Simulation summary

- KLiO (space group Cmce): r²SCAN+rVV10 total spin moment 0.00 μB/formula unit